SrMg2Ir4Si4 in I-42m / r²SCAN / E_form: -0.8 eV/atom
AsTeS2 in P1 / HSE06+D3(BJ) (remark: doubtful: it includes the strain energy of another functional's geometry) / E_form: -0.1 eV/atom